pyrochlore ruthenate Eu$_2$Ru$_2$O$_7$ by DFT-r2SCAN => imaginary part of the dielectric constant due to interband transitions at 3 eV 5.6, imaginary part of the dielectric constant due to interband transitions at 5 eV 5.1
Hf2ZrAu6 [C2/m] by DFT-r2SCAN => imaginary part of the dielectric constant due to interband transitions at 3 eV 14, imaginary part of the dielectric constant due to interband transitions at 5 eV 13
TaPdGa [I4mm] by DFT-r2SCAN => imaginary part of the dielectric constant due to interband transitions at 0.5 eV 2.0, imaginary part of the dielectric constant due to interband transitions at 0.75 eV 25, imaginary part of the dielectric constant due to interband transitions at 1 eV 35, imaginary part of the dielectric constant due to interband transitions at 1.25 eV 32, imaginary part of the dielectric constant due to interband transitions at 1.5 eV 30, imaginary part of the dielectric constant due to interband transitions at 2 eV 20
Zr$_3$Ni [P4/mmm, No. 123] by DFT-r2SCAN => imaginary part of the dielectric constant due to interband transitions at 0.5 eV 102, imaginary part of the dielectric constant due to interband transitions at 0.75 eV 72, imaginary part of the dielectric constant due to interband transitions at 1 eV 56, imaginary part of the dielectric constant due to interband transitions at 1.25 eV 44, imaginary part of the dielectric constant due to interband transitions at 1.5 eV 37, imaginary part of the dielectric constant due to interband transitions at 2 eV 22
Zr$_5$Ru$_4$Cu [P4/mmm, No. 123] by DFT-r2SCAN => imaginary part of the dielectric constant due to interband transitions at 3 eV 17, imaginary part of the dielectric constant due to interband transitions at 5 eV 14
Ag$_5$Ga$_3$ [Pmm2, No. 25] by DFT-r2SCAN => imaginary part of the dielectric constant due to interband transitions at 3 eV 8.0, imaginary part of the dielectric constant due to interband transitions at 5 eV 3.6
Sr2Au6Sn3 [P-62m] by DFT-r2SCAN => imaginary part of the dielectric constant due to interband transitions at 3 eV 10, imaginary part of the dielectric constant due to interband transitions at 5 eV 4.9
La$_2$PdGa$_3$Al$_4$ [P$\bar{4}$m2, No. 115] by DFT-r2SCAN => imaginary part of the dielectric constant due to interband transitions at 0.5 eV 49, imaginary part of the dielectric constant due to interband transitions at 0.75 eV 49, imaginary part of the dielectric constant due to interband transitions at 1 eV 46, imaginary part of the dielectric constant due to interband transitions at 1.25 eV 40, imaginary part of the dielectric constant due to interband transitions at 1.5 eV 32, imaginary part of the dielectric constant due to interband transitions at 2 eV 27
Cu6Au8Ga [R-3] by DFT-r2SCAN => imaginary part of the dielectric constant due to interband transitions at 0.5 eV 153, imaginary part of the dielectric constant due to interband transitions at 0.75 eV 58, imaginary part of the dielectric constant due to interband transitions at 1 eV 30, imaginary part of the dielectric constant due to interband transitions at 1.25 eV 15, imaginary part of the dielectric constant due to interband transitions at 1.5 eV 8.6, imaginary part of the dielectric constant due to interband transitions at 2 eV 7.0
SrNiZnGa [R3m, No. 160] by DFT-r2SCAN => imaginary part of the dielectric constant due to interband transitions at 3 eV 5.0, imaginary part of the dielectric constant due to interband transitions at 5 eV 4.4
CuIn4 [I4/mmm] by DFT-r2SCAN => imaginary part of the dielectric constant due to interband transitions at 0.5 eV 92, imaginary part of the dielectric constant due to interband transitions at 0.75 eV 82, imaginary part of the dielectric constant due to interband transitions at 1 eV 55, imaginary part of the dielectric constant due to interband transitions at 1.25 eV 39, imaginary part of the dielectric constant due to interband transitions at 1.5 eV 47, imaginary part of the dielectric constant due to interband transitions at 2 eV 20
Sc$_2$Pd$_2$Bi [P4/mbm, No. 127] by DFT-r2SCAN => imaginary part of the dielectric constant due to interband transitions at 0.5 eV 31, imaginary part of the dielectric constant due to interband transitions at 0.75 eV 32, imaginary part of the dielectric constant due to interband transitions at 1 eV 37, imaginary part of the dielectric constant due to interband transitions at 1.25 eV 29, imaginary part of the dielectric constant due to interband transitions at 1.5 eV 25, imaginary part of the dielectric constant due to interband transitions at 2 eV 23
Pd$_5$AuIn$_3$ [P6$_3$/mcm, No. 193] by DFT-r2SCAN => imaginary part of the dielectric constant due to interband transitions at 3 eV 7.5, imaginary part of the dielectric constant due to interband transitions at 5 eV 5.9
Sc$_4$RhInGa$_2$ [R$\bar{3}$m, No. 166] by DFT-r2SCAN => imaginary part of the dielectric constant due to interband transitions at 3 eV 16, imaginary part of the dielectric constant due to interband transitions at 5 eV 9.5
Zr$_2$N [P$\bar{3}$m1, No. 164] by DFT-r2SCAN => imaginary part of the dielectric constant due to interband transitions at 3 eV 11, imaginary part of the dielectric constant due to interband transitions at 5 eV 8.4
FePd3 [Imm2] by DFT-r2SCAN => imaginary part of the dielectric constant due to interband transitions at 3 eV 13, imaginary part of the dielectric constant due to interband transitions at 5 eV 5.6